DFT results

formula, symmetry, theory, result
Ti3ZrN4, P-6m2, GGA-PBEsol, conventional cell volume 79.39 Å³; number of formula units Z 1
HCdOF, Pmn2₁, r2SCAN+rVV10, conventional cell volume (8 atoms) 90.71 Å³